1. brownmillerite Ba<sub>2</sub>In<sub>2</sub>O<sub>5</sub>, Cr-on-In substitution, site 4b at 0.25 0.56 0.03, in the growth that favours it most: r2SCAN with HSE06 band edges (remark: further charges may be stable) defect formation energy ΔH<sub>D</sub>,q (q = +3, E<sub>F</sub> = E<sub>V</sub>) -3.05 eV, defect formation energy ΔH<sub>D</sub>,q (q = +2, E<sub>F</sub> = E<sub>V</sub>) -2.86 eV, defect formation energy ΔH<sub>D</sub>,q (q = +1, E<sub>F</sub> = E<sub>V</sub>) -1.65 eV
2. Tl<sub>2</sub>GeSe<sub>3</sub> (P-1, #2), Mn-on-Ge substitution, in the growth that favours it most: r2SCAN+rVV10 with HSE06 band edges defect formation energy ΔH<sub>D</sub>,q (q = -1, E<sub>F</sub> = E<sub>V</sub>) 1.35 eV, defect formation energy ΔH<sub>D</sub>,q (q = -2, E<sub>F</sub> = E<sub>V</sub>) 2.06 eV